DFT results

We ran PET-OMat-S (machine-learned potential) on Al6P5N [P31m] and found that its unit cell volume is 224.1 Å³, its number of atoms in the cell is 12 and its volume per atom is 18.67 Å³. When Fe5Pt6Pd [Cmmm] is calculated with r2SCAN meta-GGA, the unit cell volume is 340.6 Å³ and the number of formula units Z is 2. We ran DFT (PBEsol) on Al4As3Sb [Amm2] and found that its unit cell volume is 389.6 Å³, its number of formula units Z is 2 and its volume per atom is 24.35 Å³. We ran DFT-LDA on SiH [P-3m1] and found that its unit cell volume is 59.87 Å³ and its number of atoms in the cell is 4. We ran PET-OMat-S (machine-learned potential) on RuMnO4 [Cmmm] and found that its unit cell volume is 127.3 Å³ and its number of atoms in the cell is 12. When NaCa2Y2AsS4 [C2/m] is calculated with r²SCAN+rVV10, the volume of the conventional unit cell is 460.8 Å³, the number of atoms in the cell is 20 and the volume per atom is 23.04 Å³. We ran vdW-DF2 on CaRhPtO6 [P312] and found that its unit cell volume is 123.2 Å³, its number of formula units Z is 1 and its volume per atom is 13.69 Å³. We ran r2SCAN meta-GGA on MnCoPtSn [Pmmn] and found that its conventional cell volume (Z = 4) is 241.3 Å³. When InGaAl2Se6 [Pm] is calculated with DFT (PBEsol), the conventional cell volume is 257.8 Å³ and the number of formula units Z is 1. We ran r²SCAN+rVV10 on Sr4UN4 [C2/m] and found that its unit cell volume (Z = 8) is 1451 Å³ and its volume per atom is 20.15 Å³. We ran r2SCAN meta-GGA on ordered In0.4Al0.6N [I-4m2] and found that its volume of the unit cell (20 atoms) is 245.7 Å³. We ran HSE06+D3 on ZrO2I2 [P-1] and found that its cell volume is 277.8 Å³, its number of formula units Z is 2 and its volume per atom is 27.78 Å³. We ran PET-OMAD-S (machine-learned potential) on CuGePS [R3m] and found that its cell volume V (hexagonal axes) is 221.3 Å³ and its number of formula units Z is 3. When ordered Mg0.5Zn0.5Al2O4 [F-43m] is calculated with SevenNet-l3i5 (machine-learned potential), the cell volume V is 546.3 Å³, the number of atoms in the cell is 56 and the volume per atom is 9.755 Å³. We ran bond-order (force field) on CdZnTe2 [I-42d] and found that its cell volume (16 atoms) is 488.4 Å³. We ran MACE-MPA-0 (machine-learned potential) on CuScSn2O6 [R3] and found that its volume of the conventional unit cell (hexagonal axes, 30 atoms) is 374.7 Å³. When In2SbAs [P212121] is calculated with r²SCAN+rVV10, the cell volume is 490.7 Å³ and the number of formula units Z is 4. When PSCl3 [Pnma] is calculated with r²SCAN+D4, the cell volume V (Z = 4) is 618.8 Å³ and the volume per atom is 30.94 Å³. When Cd5STe3Se [P1] is calculated with r2SCAN meta-GGA, the unit-cell volume is 317.2 Å³, the number of formula units Z is 1 and the volume per atom is 31.72 Å³. When MoPt2Pd2 [C2/m] is calculated with MACE-MPA-0 (machine-learned potential), the unit cell volume is 153.2 Å³ and the number of formula units Z is 2. When ordered ScIn0.5Ga0.5O3 [P-3m1] is calculated with DFT (PBE), the volume of the unit cell (10 atoms) is 125.4 Å³. When HfTa2MoO6 [R3] is calculated with r2SCAN meta-GGA, the unit cell volume (hexagonal axes) is 351.1 Å³, the number of formula units Z is 3 and the volume per atom is 11.70 Å³. We ran r2SCAN meta-GGA on LaRu12 [I4/mmm] and found that its unit cell volume is 396.9 Å³, its number of atoms in the cell is 26 and its volume per atom is 15.26 Å³. We ran MS-PBEl on SrMg2Hg2 [I4/mmm] and found that its conventional cell volume (Z = 2) is 268.3 Å³. When NaSr3CdAsS3 [R3m] is calculated with r2SCAN meta-GGA, the unit cell volume (hexagonal axes, 27 atoms) is 712.3 Å³. When Ba3Ti2SnO9 [Cmmm] is calculated with SevenNet-l3i5 (machine-learned potential), the unit cell volume is 409.1 Å³ and the number of formula units Z is 2. We ran BEEF-vdW on Cd2Zn2STe2Se [Pm] and found that its volume of the conventional unit cell is 234.6 Å³ and its number of formula units Z is 1. When La2AsIBr [P3m1] is calculated with r²SCAN+rVV10, the unit cell volume is 171.8 Å³ and the number of atoms in the cell is 5. When Tb11CdAuGe8Si3O42 [P-3m1] is calculated with r2SCAN meta-GGA, the unit cell volume is 729.3 Å³, the number of formula units Z is 1 and the volume per atom is 11.05 Å³. When LiGeON [Pca21] is calculated with PBE0, the unit cell volume (Z = 4) is 174.1 Å³. When In4BP5 [I-4m2] is calculated with r2SCAN meta-GGA, the unit cell volume (Z = 2) is 451.6 Å³. When layered LiNiO2 is calculated with SevenNet-0 (machine-learned potential), the unit cell volume (hexagonal axes) is 104.7 Å³ and the number of atoms in the cell is 12.